crystal & space group & case & theory & remark & substitution energy [eV] \\
\hline
NaNb3O8 & Pmmn & Cl substituting for O (site 4 of 5), 1 in 32 & DFT-LDA & doubtful: it includes the strain energy of another functional's geometry & 4.06 \\